formula, symmetry, measured, method, remark, result
calcium manganite, R-3, CaMnO3 (Pnma): Néel temperature = 120 K, r2SCAN+U, -, TN 54 K; mean-field transition temperature TMF 101 K; Curie-Weiss temperature θCW -75 K; width of the magnon spectrum 18 meV; highest magnon speed 5.9 km s⁻¹; smallest spin wave velocity 1.5 km s⁻¹
GeNV2, P63/mmc, -, DFT-r2SCAN, "The state that began with all its spins parallel has moments of quite other sizes, and lies 45 meV per spin above this order in r2SCAN, which is far less than in the model. So its spins don't follow the model, and none of these values can be relied on", TN 374 K; mean-field transition temperature TMF 645 K; Curie-Weiss temperature θCW -664 K; width of the magnon spectrum 425 meV; highest magnon speed 110 km s⁻¹
Cu3La7O16SrZn, P1, -, DFT-r2SCAN, -, TN 66 K; mean-field transition temperature TMF 169 K; Curie-Weiss temperature θCW 31 K; width of the magnon spectrum 402 meV
MoO6ScW, P-31c, -, r2SCAN+U, -, TN 7.3 K; mean-field transition temperature TMF 28 K; Curie-Weiss temperature θCW -9.1 K; width of the magnon spectrum 5.7 meV; highest magnon speed 2.2 km s⁻¹; smallest spin wave velocity 0.45 km s⁻¹
La2Co2Cu, Immm, -, DFT-r2SCAN, -, TN 491 K; mean-field transition temperature TMF 980 K; Curie-Weiss temperature θCW 720 K; width of the magnon spectrum 842 meV; highest magnon speed 55 km s⁻¹
LiMoO4Si, Cmcm, -, r2SCAN+U, -, TN 81 K; mean-field transition temperature TMF 592 K; Curie-Weiss temperature θCW -633 K
MnO16P4Sn3, Pm, -, r2SCAN+U, -, TN 3.3 K; mean-field transition temperature TMF 8.4 K; Curie-Weiss temperature θCW -8.3 K; width of the magnon spectrum 0.87 meV; highest magnon speed 0.68 km s⁻¹; smallest spin wave velocity 0.04 km s⁻¹
Co2F7K3, C2, -, r2SCAN+U, -, TN 84 K; mean-field transition temperature TMF 159 K; Curie-Weiss temperature θCW -168 K; width of the magnon spectrum 27 meV; highest magnon speed 11 km s⁻¹